Calculated properties

formula, symmetry, theory, result
tetragonal Hf2SrBaO6, I-42m, SevenNet-l3i5 (machine-learned potential), unit-cell volume 288.1 Å³; number of atoms in the cell 20
cotunnite-type SnCl2, Pnma, rev-vdW-DF2, unit cell volume (12 atoms) 310.6 Å³
tetragonal Ru2NbTb, P4/mmm, r²SCAN, cell volume V 70.52 Å³; number of formula units Z 1
MnP-type chromium phosphide, -, GGA-PBEsol, volume of the unit cell 93.82 Å³; number of formula units Z 4
tetragonal W2SrBaO8, I-4, r²SCAN, conventional cell volume (24 atoms) 379.5 Å³
trigonal NbSnS2Se2, P3m1, rev-vdW-DF2, cell volume (6 atoms) 134.3 Å³
orthorhombic ZnGeO2, Cmc21, MACE-MPA-0 (machine-learned potential), unit cell volume 204.3 Å³; number of formula units Z 4
monoclinic NiTiSi4, C2/m, r²SCAN+rVV10, cell volume 174.4 Å³; number of atoms in the cell 12
trigonal GaAl2Fe9, P-3m1, MACE-MPA-0 (machine-learned potential), volume of the unit cell 143.8 Å³; number of formula units Z 1; volume per atom 11.99 Å³
Cu3Al2GaO6, C2/m, GGA-PBEsol, unit cell volume (24 atoms) 246.3 Å³; volume per atom 10.26 Å³
A15 SnV3, -, PET-MAD-S 1.6 (machine-learned potential), unit cell volume 119.7 Å³; number of formula units Z 2
TlPd2O4, I41/a, GGA-PBE, unit cell volume 352.5 Å³; number of atoms in the cell 28
RbMg3ZnPAs2, Pmm2, PBEsol+D3(BJ)+U, volume of the conventional unit cell 178.7 Å³; number of formula units Z 1
NiHf, P21/m, BEEF-vdW, unit cell volume 65.54 Å³; number of formula units Z 2
rhombohedral GaHgSbTe, R3m, PET-MAD-S 1.6 (machine-learned potential), "volume of the unit cell (hexagonal axes, 12 atoms) 384.2 Å³"
tetragonal PtRhZr6, I4/mmm, r²SCAN, unit-cell volume 327.4 Å³; number of atoms in the cell 16; volume per atom 20.46 Å³